Simulation summary

Crystal  Space group  Functional  Result
SrIn2Si2  No. 139  PBE  cell volume V 250.6 Å³; number of atoms in the cell 10
Mg2Al3B10  P6/mmm  r2SCAN  cell volume V (Z = 1) 131.8 Å³
YRh2Si  No. 225  r2SCAN  volume of the unit cell (Z = 4) 256.8 Å³
In8(AsClF5)(AsF6)7  P1  r2SCAN  volume of the unit cell (Z = 1) 992.6 Å³
pyrite-type ZnSe2  Pa-3  PBE+D3(BJ)  cell volume V 244.7 Å³; number of atoms in the cell 12; volume per atom 20.39 Å³
Ho5Ir4Si10  P4/mbm  r2SCAN  unit cell volume (Z = 2) 669.2 Å³
PdPtAg2O4  No. 10  r2SCAN  cell volume V 107.2 Å³; number of formula units Z 1; volume per atom 13.40 Å³
Ti2TaNbSi4  Pmm2  PBE  unit cell volume 122.3 Å³; number of atoms in the cell 8; volume per atom 15.29 Å³